Simulation summary

| Crystal | Symmetry | Theory | Result |
|---|---|---|---|
| RhCu | Pm-3m | PBEsol | unit cell volume 25.14 Å³; number of atoms in the cell 2; volume per atom 12.57 Å³ |
| Ti5Rh4Al | P4/mmm | r2SCAN+rVV10 | unit cell volume (10 atoms) 148.6 Å³ |
| TiV | Pm-3m | r2SCAN | unit cell volume (2 atoms) 32.46 Å³ |
| Si3GeP4SeO | P1 | PBEsol | unit cell volume 196.7 Å³; number of atoms in the cell 10 |
| Ge3SiO8 | P2/m | PBEsol | unit cell volume 108.3 Å³; number of atoms in the cell 12 |
| CoSiGe | P4/nmm | r2SCAN | unit cell volume 80.95 Å³; number of atoms in the cell 6 |
| Mg5Rh3Sb | Fmm2 | r2SCAN | unit cell volume 631.8 Å³; number of atoms in the cell 36; volume per atom 17.55 Å³ |
| V2Ni9Cu | P4/mmm | r2SCAN | unit cell volume 129.4 Å³; number of atoms in the cell 12 |
| δ3-MoN | - | PBE | unit cell volume (Z = 8) 161.7 Å³ |
| Pd2AlSn3 | Pn-3m | PET-OMAD-S (machine-learned potential) | unit cell volume 250.2 Å³; number of atoms in the cell 12; volume per atom 20.85 Å³ |
| ST12 Si | - | GFN1-xTB (tight binding) | unit cell volume (12 atoms) 242.5 Å³ |
| Mg5SSe3Te | Imm2 | SevenNet-l3i5+D3(BJ) (machine-learned potential) | unit cell volume 526.8 Å³; number of formula units Z 2 |
| AuInS2 | I-42d | PBEsol | unit cell volume (Z = 4) 379.2 Å³ |
| SrCa2V2O8 | C2/m | PET-OMat-S (machine-learned potential) | unit cell volume 364.1 Å³; number of atoms in the cell 26; volume per atom 14.00 Å³ |
| LiYSe2 | P4/mmm | PET-MAD-S 1.6 (machine-learned potential) | unit cell volume 92.42 Å³; number of atoms in the cell 4 |
| Mg2Rh3Sn2 | R-3m | r2SCAN | unit cell volume (hexagonal axes) 369.6 Å³; number of formula units Z 3 |
| In4P3Sb | R3m | LDA | unit cell volume (hexagonal axes) 647.4 Å³; number of formula units Z 3; volume per atom 26.98 Å³ |
| RhIn2 | I4/mcm | LDA | unit cell volume (12 atoms) 228.1 Å³; volume per atom 19.01 Å³ |
| ThRhSn | P-62m | r2SCAN | unit cell volume (9 atoms) 203.1 Å³ |
| Ba2SnSe2S2 | P21/m | r2SCAN+rVV10 | unit cell volume (Z = 2) 429.4 Å³; volume per atom 30.67 Å³ |
| WMo4C3 | I4/mcm | PBEsol | unit cell volume 364.9 Å³; number of formula units Z 4 |
| CsGaSnTe4 | P4/nbm | r2SCAN+rVV10 | unit cell volume (14 atoms) 589.5 Å³ |
| TiMo2 | Fmmm | PBEsol | unit cell volume (12 atoms) 184.8 Å³ |
| TiMo2SiC4 | P3m1 | BEEF-vdW | unit cell volume 99.62 Å³; number of formula units Z 1; volume per atom 12.45 Å³ |
| CaCu5Al7 | Imm2 | r2SCAN | unit cell volume (26 atoms) 382.7 Å³ |
| Mo2O5 | P2_1/m | r2SCAN+U | unit cell volume (Z = 4) 433.4 Å³; volume per atom 15.48 Å³ |
| MAX-phase Ti2GaC | - | MS-PBEl | unit cell volume 109.7 Å³; number of atoms in the cell 8 |
| CsVAsPS7 | P1 | PET-OMat-S (machine-learned potential) | unit cell volume 313.0 Å³; number of atoms in the cell 11 |
| BaMgS2O8 | R-3 | PET-MAD-S 1.6+D3(BJ) (machine-learned potential) | unit cell volume (hexagonal axes) 448.0 Å³; number of atoms in the cell 36 |
| RuAlGa | Fdd2 | r2SCAN | unit cell volume 331.0 Å³; number of atoms in the cell 24 |
| Nb3C2S | R3m | r2SCAN | unit cell volume (hexagonal axes) 228.6 Å³; number of formula units Z 3 |
| Ba2BiTaO6 | R-3 | MACE-MPA-0 (machine-learned potential) | unit cell volume (hexagonal axes, Z = 3) 489.8 Å³ |